{"compound": "Nb3Bi", "space_group": "Pm-3n", "method": "DFT (r2SCAN)", "ε″ (interband, 3 eV)": 23, "ε″ (interband, 5 eV)": 9.3}
{"compound": "YbZr2H7", "space_group": "I4mm", "method": "DFT (r2SCAN)", "ε″ (interband, 3 eV)": 8.4, "ε″ (interband, 5 eV)": 5.1}
{"compound": "YSn2", "space_group": "Cmmm", "method": "DFT (r2SCAN)", "ε″ (interband, 0.5 eV)": 68, "ε″ (interband, 0.75 eV)": 58, "ε″ (interband, 1 eV)": 43, "ε″ (interband, 1.25 eV)": 28, "ε″ (interband, 1.5 eV)": 22, "ε″ (interband, 2 eV)": 19}
{"compound": "BiZr2Sb2", "space_group": "P4/mbm", "method": "DFT (r2SCAN)", "ε″ (interband, 3 eV)": 18, "ε″ (interband, 5 eV)": 11}
{"compound": "AlZnCa", "space_group": "R-3m", "method": "DFT (r2SCAN)", "ε″ (interband, 0.5 eV)": 89, "ε″ (interband, 0.75 eV)": 82, "ε″ (interband, 1 eV)": 56, "ε″ (interband, 1.25 eV)": 36, "ε″ (interband, 1.5 eV)": 26, "ε″ (interband, 2 eV)": 15}
{"compound": "Ni2AuGa2", "space_group": "P4/mbm", "method": "DFT (r2SCAN)", "ε″ (interband, 3 eV)": 13, "ε″ (interband, 5 eV)": 11}
{"compound": "Cr2W3", "space_group": "P4/mmm", "method": "DFT (r2SCAN)", "ε″ (interband, 3 eV)": 25, "ε″ (interband, 5 eV)": 22}
{"compound": "TiMgY2N", "space_group": "P4/mmm", "method": "DFT (r2SCAN)", "ε″ (interband, 3 eV)": 11, "ε″ (interband, 5 eV)": 5.4}